1. In4Sn3Pb (C222): HISS cell volume (16 atoms) 436.3 Å³
2. Cd₃BeS₄ (I-42m, No. 121): DFT-r2SCAN cell volume 352.9 Å³, number of formula units Z 2, volume per atom 22.05 Å³
3. Al₂ZnNiIr₂Ta₃ (Amm2, No. 38): HSE12s cell volume 269.2 Å³, number of atoms in the cell 18, volume per atom 14.96 Å³
4. Cr₂AlO₅ (C2/c, No. 15): DFT-PBE cell volume 307.5 Å³, number of atoms in the cell 32
5. Tm6IrPt6Au (R-3): DFT-r2SCAN cell volume (hexagonal axes, Z = 3) 821.5 Å³
6. W₄Nb₃ (R-3m, No. 166): DFT-r2SCAN cell volume (hexagonal axes) 349.5 Å³, number of formula units Z 3
7. beta-Ti3Au (Pm-3n): PET-OMAD-S (machine-learned potential) cell volume 127.9 Å³, number of formula units Z 2
8. Ga3InO6 (R3): DFT-PBE cell volume (hexagonal axes) 325.1 Å³, number of formula units Z 3
9. MgTiSc₂N (P4/mmm, No. 123): DFT-PBEsol cell volume (5 atoms) 82.94 Å³, volume per atom 16.59 Å³
10. Al₅Nb₃As (C2, No. 5): DFT-r2SCAN cell volume (Z = 2) 295.5 Å³
11. TaHfSi (P4/nmm, No. 129): DFT-HSE06 cell volume 106.6 Å³, number of formula units Z 2
12. BiInAuNi₂ (P3m1, No. 156): SevenNet-0 (machine-learned potential) cell volume (Z = 1) 94.32 Å³, volume per atom 18.86 Å³
13. InAl3P3As (Amm2): GFN1-xTB (tight binding) cell volume 361.7 Å³, number of formula units Z 2
14. LiHgNiF6 (P-31c): PBE+U cell volume (18 atoms) 230.6 Å³
15. GaAuS₂ (R-3m, No. 166): PET-OMAD-S (machine-learned potential) cell volume (hexagonal axes) 236.9 Å³, number of atoms in the cell 12
16. ZnCs₃Br₅ (I4/mcm, No. 140): r2SCAN+rVV10 cell volume (Z = 4) 1356 Å³
17. Y₆SbP₄ (Cmcm, No. 63): DFT-r2SCAN cell volume 1096 Å³, number of atoms in the cell 44
18. ZnMg₄O₅ (I4/m, No. 87): revPBE cell volume 201.8 Å³, number of formula units Z 2
19. SnBaO₃ (R-3, No. 148): DFT (LDA) cell volume (hexagonal axes) 468.4 Å³, number of formula units Z 6, volume per atom 15.61 Å³
20. Cr4Pd (I4/m): optB86b-vdW cell volume (10 atoms) 125.5 Å³
21. dhcp Pd: HSE12s cell volume (4 atoms) 59.64 Å³, volume per atom 14.91 Å³
22. PbS₂ (I4/mcm, No. 140): PET-OMat-S (machine-learned potential) cell volume (12 atoms) 290.5 Å³
23. Hf₃Si₂ (P4/mbm, No. 127): revTPSS cell volume (10 atoms) 176.0 Å³
24. Li(H2SeO3)(HSeO3) (Pc): DFT-r2SCAN cell volume 259.7 Å³, number of atoms in the cell 24, volume per atom 10.82 Å³